[PET-MAD-S 1.6 (machine-learned potential)] Zr2C (P-3m1): volume = 18 Å³ per atom